Computed values

| compound | symmetry | method | result |
|---|---|---|---|
| Ga3O3(PO4) | R3m, rhombohedral | r2SCAN | magnetic moment per formula unit 0.00 μB |
| ZrTaV2Co2 | Amm2, orthorhombic | PBE | magnetic moment per formula unit 0.00 μB |
| IrAsSe | P2_13, cubic | r2SCAN | total magnetic moment 0.00 μB per formula unit |
| Ti5V2O13 | P-1, triclinic | r2SCANh | total spin moment per formula unit 0.00 μB |